Calculated properties

At the DFT-PBEsol level, Au2Ba3Hg2Sb4 (P-3m1) shows a volume of the unit cell of 336.1 Å³ and a number of formula units Z of 1.

At the DFT-r2SCAN level, Br2I2K2Te (Fmmm) shows a volume of the unit cell (Z = 4) of 1107 Å³.

According to PET-OMat-S (machine-learned potential), Ge2NiOsSi2Y2 (Pm) has a volume of the unit cell of 145.0 Å³ and a number of atoms in the cell of 8.

At the BEEF-vdW level, KO3P (P213) shows a volume of the unit cell (Z = 12) of 1086 Å³.

According to r²SCAN+rVV10, C14H14BrNO3 (P-1) has a volume of the unit cell (Z = 2) of 636.2 Å³ and a volume per atom of 9.640 Å³.

At the r²SCAN+U level, Cs2NiO2 (I4/mmm) shows a volume of the unit cell of 262.9 Å³ and a number of formula units Z of 2.

According to HISS, CuZnAlSe3 (Cm) has a volume of the unit cell of 265.0 Å³ and a number of atoms in the cell of 12.

According to DFT-PBEsol, AsRuSb (Pmn21) has a volume of the unit cell of 112.5 Å³, a number of formula units Z of 2 and a volume per atom of 18.74 Å³.

According to DFT-r2SCAN, Ga2LiMg2NaO10Zn4 (P21) has a volume of the unit cell of 472.8 Å³ and a number of formula units Z of 2.

At the r²SCAN+D4 level, Y5ZrN4F4 (R-3m) shows a volume of the unit cell (hexagonal axes, Z = 3) of 575.8 Å³.

At the DFT-r2SCAN level, MoSn4 (I-42m) shows a volume of the unit cell (Z = 2) of 241.3 Å³ and a volume per atom of 24.13 Å³.

At the DFT-r2SCAN level, BiRb3S4 (R3c) shows a volume of the unit cell (hexagonal axes, Z = 6) of 1608 Å³.